* LuCu$_{2}$O$_{4}$ [C2/c], temp. 300 K: DFT (r2SCAN) 50% thermal conductivity accumulation frequency 60 cm-1, 90% thermal conductivity accumulation frequency 149 cm-1